## CaFe2Si2 in I4/mmm
r2SCAN results
average on-site IFC (Ca): 102 N/m
average on-site IFC (Fe): 153 N/m
average on-site IFC (Si): 160 N/m

## NbS3TeV in P3m1
AM05+SOC results
net spin moment: 0.13 μ_B/atom

## olivine-type Mg2Se4Sn
r2SCAN+rVV10 results
largest eigenvalue of κ_lat (r2SCAN, phonon BTE, T = 300 K): 2.78 W/m·K

## SSi3Te4Y8 in R-3m
r2SCAN+rVV10 results
bare intraband plasma frequency ħω_p: 3.25 eV
minimum Drude plasma frequency over polarization directions: 2.79 eV
lowest plasmon energy ħω_pl: 0.91 eV
transparency bandwidth above the plasmon resonance: 0.00 eV
total solar absorptance of an opaque surface: 63 %
luminous transmittance T_lum for a 10 nm thin film: 43 %

## Mg3HfCo8 in P3m1
r2SCAN results
logarithmic derivative of the magnetic moment with respect to volume: 0.80
bulk modulus of elasticity: 138 GPa

## Mg3S2Se in Immm
r2SCAN results
Pugh's ductility index (B/G): 1.40
longitudinal elastic wave velocity (vl): 6.72 km/s
transverse acoustic velocity: 4.06 km/s
Debye velocity: 4.49 km/s
Debye temperature θD: 505 K
κL,min: 1.2 W/m·K

## NaCmTe2 in R-3m
r2SCAN+rVV10 results
VBM-referenced center of mass of the occupied Te 5p partial DOS: -1.70 eV

## MgRh3Al2 in P-3m1
r2SCAN results
ε1 at 633 nm: -2.5
optical dielectric constant (imaginary part, 633 nm): 18

## GeRh2Sc in Cmcm
r2SCAN results
Sc 3d contribution to N(EF) in states per eV per Sc atom: 0.37
Rh 4d contribution to N(EF) in states per eV per Rh atom: 0.45
Ge 4s contribution to N(EF) in states per eV per Ge atom: 0.034
Ge 4p contribution to N(EF) in states per eV per Ge atom: 0.25

## Br3NaRb2 in C2/c
r2SCAN results
r2SCAN gap without SOC: 4.75 eV

## Al3Ru4Ta in P4/mmm
PET-OMat-S (machine-learned potential) results
volume per atom: 14.2 Å³/atom

## BiFMoO4 in C2/m
r2SCAN results
formation energy relative to the convex hull: 14 meV/atom
cohesive energy: 4.92 eV/atom
mass per unit volume: 5.21 g cm⁻³
formation energy per atom including spin-orbit coupling: -1.955 eV/atom